PBE run on Mo (Im-3m, cubic) finished: cell volume (2 atoms) = 31.50 Å³
r2SCAN run on HfIr2Mg (Fm-3m, cubic) finished: unit cell volume = 255.7 Å³, number of formula units Z = 4, volume per atom = 15.98 Å³
r2SCAN run on CrInPd6 (P4/mmm, tetragonal) finished: volume of the conventional unit cell = 122.9 Å³, number of formula units Z = 1
PET-MAD-S 1.6 (machine-learned potential) run on Al3In3P2Sb4 (P3m1, trigonal) finished: cell volume (Z = 1) = 347.3 Å³
r2SCAN run on AlCuSSe (Cc, monoclinic) finished: cell volume = 318.6 Å³, number of atoms in the cell = 16
PBEsol run on Ir3GaGe2 (P6/mmm) finished: volume of the conventional unit cell = 100.8 Å³, number of formula units Z = 1
PBE run on A15 AuZr3 finished: volume of the unit cell = 168.4 Å³, number of atoms in the cell = 8, volume per atom = 21.05 Å³
r2SCAN run on O8PtRbS2 (P-1, triclinic) finished: unit-cell volume (12 atoms) = 177.8 Å³
PET-OMat-S (machine-learned potential) run on InNi5 (C2/m, monoclinic) finished: volume of the conventional unit cell = 146.9 Å³, number of formula units Z = 2, volume per atom = 12.24 Å³
PBEsol run on CsLiMoS4 (F-43m, cubic) finished: unit-cell volume = 1106 Å³, number of atoms in the cell = 28, volume per atom = 39.48 Å³
HSE06 run on Pb5Si3 (Cm, monoclinic) finished: cell volume (Z = 2) = 518.3 Å³, volume per atom = 32.39 Å³
r2SCAN run on Ca5Pb3 (P6_3/mcm, hexagonal) finished: cell volume V = 530.4 Å³, number of atoms in the cell = 16, volume per atom = 33.15 Å³
SevenNet-l3i5 (machine-learned potential) run on CdO6Sr5 (Pmmm, orthorhombic) finished: unit-cell volume = 203.4 Å³, number of atoms in the cell = 12
GAM run on CaSb (P63/mmc) finished: volume of the unit cell = 137.5 Å³, number of atoms in the cell = 4, volume per atom = 34.36 Å³
rev-vdW-DF2 run on BrCdHgS (Cmmm, orthorhombic) finished: unit cell volume (32 atoms) = 876.5 Å³, volume per atom = 27.39 Å³
PBEsol run on GeSiO4 (Pmn21) finished: volume of the conventional unit cell (12 atoms) = 104.5 Å³